First-principles data

Compound & Symmetry & Case & Method & Remark & Result \\
\hline
AgZnF$_3$ (silver zinc fluoride) & R$\bar{3}$c & - & r2SCAN meta-GGA & has imaginary modes & high-frequency dielectric constant ε$_∞$ 2.86; RI 1.69; double refraction 0.007; electronic zero-frequency reflectivity R(0) 0.066; electronic part of the polarisability (α$_{el}$) 5.67 Å³ per formula unit; highest longitudinal-optic (LO) polar mode frequency 479 cm^-1 \\
PbFCl-type samarium oxychloride & - & - & HSE06 hybrid DFT & - & high-frequency dielectric constant ε$_∞$ 3.92; RI 1.98; double refraction 0.057; electronic zero-frequency reflectivity R(0) 0.108; electronic part of the polarisability (α$_{el}$) 6.31 Å³ per formula unit \\
melilite-type Be$_2$Gd$_2$GeO$_7$ & - & - & r²SCAN and HSE06 & - & high-frequency dielectric constant ε$_∞$ 3.49; phonon contribution to the static permittivity 8.74; RI 1.87; double refraction 0.042; electronic zero-frequency reflectivity R(0) 0.092; electronic part of the polarisability (α$_{el}$) 14.6 Å³ per formula unit \\
potassium dititanate & C2/m & - & r2SCAN meta-GGA & has imaginary modes & high-frequency dielectric constant ε$_∞$ 3.35; RI 1.83; double refraction 0.115; electronic zero-frequency reflectivity R(0) 0.086; electronic part of the polarisability (α$_{el}$) 14.7 Å³ per formula unit; highest longitudinal-optic (LO) polar mode frequency 937 cm^-1 \\
IrTa(PO4)3 & P1 & - & HSE06 hybrid DFT & - & high-frequency dielectric constant ε$_∞$ 3.39; RI 1.84; double refraction 0.047; electronic zero-frequency reflectivity R(0) 0.087; electronic part of the polarisability (α$_{el}$) 24.1 Å³ per formula unit \\
zirconium nitride iodide & R$\bar{3}$m & - & r²SCAN and r²SCAN+rVV10 & - & high-frequency dielectric constant ε$_∞$ 6.72; phonon contribution to the static permittivity 5.41; RI 2.59; double refraction 0.286; electronic zero-frequency reflectivity R(0) 0.197; electronic part of the polarisability (α$_{el}$) 9.90 Å³ per formula unit \\
GaBa$_2$SbO$_6$ & Fm$\bar{3}$m & - & HSE06 hybrid DFT & - & high-frequency dielectric constant ε$_∞$ 4.25; RI 2.06; double refraction 0.000; electronic zero-frequency reflectivity R(0) 0.120; electronic part of the polarisability (α$_{el}$) 16.2 Å³ per formula unit \\
Mg$_2$BiSbO$_6$ & R3 & - & r2SCAN meta-GGA & - & high-frequency dielectric constant ε$_∞$ 4.44; phonon contribution to the static permittivity 12.6; RI 2.11; double refraction 0.002; electronic zero-frequency reflectivity R(0) 0.127; electronic part of the polarisability (α$_{el}$) 15.4 Å³ per formula unit \\
InAl3Sb4 & P-43m & - & HSE06 hybrid DFT & - & high-frequency dielectric constant ε$_∞$ 10.7; RI 3.26; double refraction 0.000; electronic zero-frequency reflectivity R(0) 0.282; electronic part of the polarisability (α$_{el}$) 44.4 Å³ per formula unit \\
K$_2$FeF$_5$·H$_2$O & C2/c & - & HSE06 hybrid DFT & - & high-frequency dielectric constant ε$_∞$ 2.05; RI 1.43; double refraction 0.030; electronic zero-frequency reflectivity R(0) 0.032; electronic part of the polarisability (α$_{el}$) 9.25 Å³ per formula unit \\
barium nickel tantalate & P$\bar{3}$m1 & at the r²SCAN equilibrium geometry & HSE06 hybrid DFT & on the structure from r²SCAN & high-frequency dielectric constant ε$_∞$ 4.35 \\
La3YV4O16 & C222 & - & HSE06 hybrid DFT & - & high-frequency dielectric constant ε$_∞$ 3.73; RI 1.93; double refraction 0.192; electronic zero-frequency reflectivity R(0) 0.101; electronic part of the polarisability (α$_{el}$) 40.2 Å³ per formula unit \\
AlTiO₃ & P1, No. 1 & - & HSE06 hybrid DFT & - & high-frequency dielectric constant ε$_∞$ 4.49; RI 2.12; double refraction 0.343; electronic zero-frequency reflectivity R(0) 0.129; electronic part of the polarisability (α$_{el}$) 6.19 Å³ per formula unit \\
HgCd$_7$Te$_8$ (mercury cadmium telluride) & F$\bar{4}$3m & - & r²SCAN and r²SCAN+rVV10 & - & high-frequency dielectric constant ε$_∞$ 8.12; phonon contribution to the static permittivity 3.57; RI 2.85; double refraction 0.000; electronic zero-frequency reflectivity R(0) 0.231; electronic part of the polarisability (α$_{el}$) 93.0 Å³ per formula unit \\
Ga3AlO6 & R-3 & - & HSE06 hybrid DFT & - & high-frequency dielectric constant ε$_∞$ 3.63; RI 1.91; double refraction 0.024; electronic zero-frequency reflectivity R(0) 0.097; electronic part of the polarisability (α$_{el}$) 10.4 Å³ per formula unit \\
CrPSe$_3$S & C2/m & - & HSE06 hybrid DFT & - & high-frequency dielectric constant ε$_∞$ 7.56; RI 2.75; double refraction 0.716; electronic zero-frequency reflectivity R(0) 0.218; electronic part of the polarisability (α$_{el}$) 22.1 Å³ per formula unit \\
SrCa$_2$WO$_6$ (strontium calcium tungsten oxide) & R3 & - & HSE06 hybrid DFT & - & high-frequency dielectric constant ε$_∞$ 3.58; RI 1.89; double refraction 0.029; electronic zero-frequency reflectivity R(0) 0.095; electronic part of the polarisability (α$_{el}$) 15.7 Å³ per formula unit \\
BaNbO$_6$As & P2$_1$/c & - & HSE06 hybrid DFT & - & high-frequency dielectric constant ε$_∞$ 3.21; RI 1.79; double refraction 0.090; electronic zero-frequency reflectivity R(0) 0.080; electronic part of the polarisability (α$_{el}$) 14.2 Å³ per formula unit \\
half-Heusler SnIrNb & - & - & r2SCAN meta-GGA & - & high-frequency dielectric constant ε$_∞$ 19.6; phonon contribution to the static permittivity 10.2; RI 4.43; double refraction 0.000; electronic zero-frequency reflectivity R(0) 0.399; electronic part of the polarisability (α$_{el}$) 12.3 Å³ per formula unit \\
Rb2PdH4 & P42/mnm & - & HSE06 hybrid DFT & - & high-frequency dielectric constant ε$_∞$ 2.63; RI 1.62; double refraction 0.025; electronic zero-frequency reflectivity R(0) 0.056; electronic part of the polarisability (α$_{el}$) 12.4 Å³ per formula unit \\
Ba3Se2S & P-3m1 & - & r²SCAN and r²SCAN+rVV10 & - & high-frequency dielectric constant ε$_∞$ 4.68; phonon contribution to the static permittivity 7.48; RI 2.16; double refraction 0.002; electronic zero-frequency reflectivity R(0) 0.135; electronic part of the polarisability (α$_{el}$) 27.5 Å³ per formula unit \\
francisite-type ErCu₃O₈Se₂Cl & - & - & HSE06 hybrid DFT & - & high-frequency dielectric constant ε$_∞$ 3.74; RI 1.93; double refraction 0.073; electronic zero-frequency reflectivity R(0) 0.101; electronic part of the polarisability (α$_{el}$) 23.4 Å³ per formula unit \\
K$_3$TmP$_2$O$_8$ & P2$_1$/m & - & HSE06 hybrid DFT & - & high-frequency dielectric constant ε$_∞$ 2.62; RI 1.62; double refraction 0.038; electronic zero-frequency reflectivity R(0) 0.056; electronic part of the polarisability (α$_{el}$) 16.0 Å³ per formula unit \\
Ba$_3$SrTa$_2$O$_9$ (barium strontium tantalum oxide) & P$\bar{3}$m1 & - & r2SCAN meta-GGA & has imaginary modes & high-frequency dielectric constant ε$_∞$ 4.10; RI 2.03; double refraction 0.056; electronic zero-frequency reflectivity R(0) 0.115; electronic part of the polarisability (α$_{el}$) 28.3 Å³ per formula unit; highest longitudinal-optic (LO) polar mode frequency 843 cm^-1 \\
Rb₂Ti(IO₃)₆ & R3̄, No. 148 & - & r2SCAN meta-GGA & - & high-frequency dielectric constant ε$_∞$ 4.08; phonon contribution to the static permittivity 13.7; RI 2.02; double refraction 0.031; electronic zero-frequency reflectivity R(0) 0.114; electronic part of the polarisability (α$_{el}$) 52.8 Å³ per formula unit \\
CdAg$_2$SiSe$_2$S$_2$ & C2 & - & r2SCAN meta-GGA & - & high-frequency dielectric constant ε$_∞$ 6.47; min. optical phonon freq. (Γ point) 32 cm^-1; highest Γ-point phonon frequency including LO–TO splitting 519 cm^-1; reciprocal effective permittivity for polarons (1/ε∞ − 1/ε0) 0.0511 \\
SrDy$_2$S$_4$ (strontium dysprosium sulfide) & Pnma & - & r2SCAN meta-GGA & - & high-frequency dielectric constant ε$_∞$ 5.53; phonon contribution to the static permittivity 10.4; RI 2.35; double refraction 0.077; electronic zero-frequency reflectivity R(0) 0.163; electronic part of the polarisability (α$_{el}$) 24.7 Å³ per formula unit \\
K₂ZnP₄O₁₂ & Cc, No. 9 & - & r2SCAN meta-GGA & - & high-frequency dielectric constant ε$_∞$ 2.44; phonon contribution to the static permittivity 4.82; RI 1.56; double refraction 0.009; electronic zero-frequency reflectivity R(0) 0.048; electronic part of the polarisability (α$_{el}$) 20.1 Å³ per formula unit \\
magnesium metavanadate & C2/m & - & HSE06 hybrid DFT & - & high-frequency dielectric constant ε$_∞$ 3.64; RI 1.91; double refraction 0.238; electronic zero-frequency reflectivity R(0) 0.098; electronic part of the polarisability (α$_{el}$) 13.0 Å³ per formula unit \\
MgCdTe$_2$ (magnesium cadmium telluride) & R3m & - & HSE06 hybrid DFT & - & high-frequency dielectric constant ε$_∞$ 5.91; RI 2.43; double refraction 0.016; electronic zero-frequency reflectivity R(0) 0.174; electronic part of the polarisability (α$_{el}$) 20.1 Å³ per formula unit \\
SrV2F6 & P-31m & - & r²SCAN+U and HSE06 & - & high-frequency dielectric constant ε$_∞$ 2.18; phonon contribution to the static permittivity 3.02; RI 1.48; double refraction 0.039; electronic zero-frequency reflectivity R(0) 0.037; electronic part of the polarisability (α$_{el}$) 9.00 Å³ per formula unit \\
NaBiO$_2$ (sodium bismuth oxide) & C2/c & - & r2SCAN meta-GGA & - & high-frequency dielectric constant ε$_∞$ 4.76; phonon contribution to the static permittivity 13.0; RI 2.18; double refraction 0.242; electronic zero-frequency reflectivity R(0) 0.138; electronic part of the polarisability (α$_{el}$) 8.24 Å³ per formula unit \\